Calculated properties

Cu2MnSnSe3S [Cm] by r²SCAN → hole effective mass mh* at 9° from [001] 0.69 mₑ, hole mass along the b-axis 1.4 mₑ, hole effective mass at 9° from the normal to the bc plane 1.9 mₑ
tetragonal SnF2 (stannous fluoride) [No. 136] by r²SCAN → hole effective mass mh* in the (001) plane 1.2 mₑ, hole effective mass along the c axis 1.6 mₑ
rhombohedral lithium nickel chromium sulfide (Li3NiCr3S8) [No. 166] by r²SCAN → hole effective mass mh* in the (001) plane 1.4 mₑ, hole effective mass along the c axis 9.9 mₑ
CeGdO2Te [I4mm] by r²SCAN → hole effective mass mh* in the (001) plane 43 mₑ, hole effective mass along the c axis 14 mₑ
orthorhombic manganese tantalum niobium oxide (MnTaNbO6) [No. 18] by r²SCAN+U → hole effective mass along [100] 7.8 mₑ, hole effective mass along the c axis 37 mₑ
monoclinic neodymium yttrium sulfide (NdY3S6) [No. 11] by r²SCAN → hole mass 2° off [10−1] 0.37 mₑ, hole mass along the b-axis 1.5 mₑ, hole mass 4° off [101] 2.0 mₑ
tetragonal CaGa2Se4 (calcium selenogallate) [No. 97] by r²SCAN+rVV10 → hole effective mass mh* in the (001) plane 0.58 mₑ, hole effective mass along the c axis 1.2 mₑ
hexagonal sodium strontium bismuth phosphide (Na3Sr3Bi2P) [No. 189] by r²SCAN+rVV10 → hole effective mass mh* in the (001) plane 1.9 mₑ, hole effective mass along the c axis 0.12 mₑ
Ba2ZnP2 [Ibam] by r²SCAN+rVV10 → hole effective mass along the c axis 0.20 mₑ, hole effective mass along [100] 2.7 mₑ, hole mass along the b-axis 25 mₑ
triclinic Cd2(HF2)(PF6)F2 [No. 2] by r²SCAN → hole mass 5° off [1−10] 2.9 mₑ, hole mass 14° off [110] 13 mₑ
triclinic lithium cobalt oxide (Li5Co3O8) [No. 1] by r²SCAN+U → hole effective mass at 16° from the a axis 9.7 mₑ, effective hole mass along a direction tilted 20° from the normal to the a–b plane 14 mₑ, hole effective mass mh* at 13° from [010] 35 mₑ
orthorhombic Na(NH3)2NH2 [No. 20] by r²SCAN+rVV10 → hole mass along the b-axis 2.2 mₑ, hole effective mass along the c axis 13 mₑ, hole effective mass along [100] 14 mₑ
tetragonal Cs2PbIBrCl2 [No. 107] by r²SCAN+rVV10 → hole effective mass mh* in the (001) plane 0.32 mₑ
Gd3WO6(BO3) [P63] by r²SCAN → hole effective mass mh* in the (001) plane 9.0 mₑ, hole effective mass along the c axis 1.8 mₑ
monoclinic strontium samarium protactinium oxide (Sr2SmPaO6) [No. 14] by r²SCAN → hole mass along the b-axis 1.4 mₑ, hole effective mass at 5° from the a axis 1.7 mₑ, effective hole mass along a direction tilted 5° from the normal to the a–b plane 4.4 mₑ
RbMgScF6 [Imma] by r²SCAN → hole effective mass along the c axis 14 mₑ, hole effective mass along [100] 15 mₑ, hole mass along the b-axis 26 mₑ
monoclinic copper tin bromide (CuSnBr3) [No. 12] by r²SCAN+rVV10 → hole mass along the b-axis 3.0 mₑ, hole effective mass mh* normal to the (001) plane 14 mₑ, hole effective mass along [100] 19 mₑ
tetragonal NdMnSbO [No. 129] by r²SCAN → hole effective mass mh* in the (001) plane 0.36 mₑ, hole effective mass along the c axis 14 mₑ
monoclinic strontium calcium oxide (Sr5CaO6) [No. 12] by r²SCAN → hole effective mass at 34° from the a axis 1.3 mₑ, effective hole mass along a direction tilted 34° from the normal to the a–b plane 1.6 mₑ, hole mass along the b-axis 1.6 mₑ
NaScV2O7 [C2] by r²SCAN → hole mass along the b-axis 7.7 mₑ, hole effective mass at 2° from the normal to the bc plane 8.2 mₑ, hole effective mass mh* at 2° from [001] 14 mₑ
monoclinic cesium barium copper bromide (CsBaCuBr4) [No. 11] by r²SCAN+rVV10 → hole mass along the b-axis 1.9 mₑ, m*h (∥ [10−1]) 20 mₑ, hole effective mass at 24° from the normal to the bc plane 33 mₑ
chalcopyrite zinc germanium arsenide by r²SCAN → hole effective mass mh* in the (001) plane 0.33 mₑ, hole effective mass along the c axis 0.27 mₑ [measured: hole mass 0.4 m_e (chalcopyrite)]
KInF4 [Pnma] by r²SCAN → hole effective mass along the c axis 5.7 mₑ, hole effective mass along [100] 8.0 mₑ, hole mass along the b-axis 12 mₑ
orthorhombic CsSiH5 [No. 74] by r²SCAN → hole effective mass along the c axis 1.3 mₑ, hole mass along the b-axis 1.6 mₑ, hole effective mass along [100] 2.3 mₑ
trigonal AlSiO3 [No. 162] by r²SCAN → hole effective mass mh* in the (001) plane 2.4 mₑ, hole effective mass along the c axis 0.43 mₑ
monoclinic CuZn(OH)3Cl [No. 11] by r²SCAN+rVV10 → hole mass along the b-axis 1.6 mₑ, hole effective mass mh* at 21° from [001] 19 mₑ, hole effective mass at 21° from the normal to the bc plane 32 mₑ
monoclinic Cd3AsBrCl2 [No. 6] by r²SCAN+rVV10 → hole mass along the b-axis 0.14 mₑ, hole effective mass mh* at 11° from [001] 2.2 mₑ, hole effective mass at 11° from the normal to the bc plane 5.0 mₑ
monoclinic Sr2GeO4 (strontium orthogermanate) [No. 14] by r²SCAN → hole effective mass at 4° from the a axis 6.5 mₑ, hole mass along the b-axis 13 mₑ, effective hole mass along a direction tilted 4° from the normal to the a–b plane 44 mₑ
orthorhombic calcium manganese protactinium oxide (CaMnPa2O8) [No. 65] by r²SCAN → hole effective mass along [100] 0.52 mₑ, hole effective mass along the c axis 3.9 mₑ, hole mass along the b-axis 28 mₑ
rhombohedral lithium bismuth protactinium oxide (Li2BiPaO6) [No. 148] by r²SCAN → hole effective mass mh* in the (001) plane 1.5 mₑ, hole effective mass along the c axis 0.96 mₑ
C10H12Cl2N2 [P21/c] by r²SCAN+rVV10 → hole mass along the b-axis 1.4 mₑ, hole effective mass along [100] 40 mₑ
rhombohedral ordered Na0.5Li0.5SnBr3 [No. 146] by r²SCAN+rVV10 → hole effective mass mh* in the (001) plane 0.99 mₑ, hole effective mass along the c axis 1.5 mₑ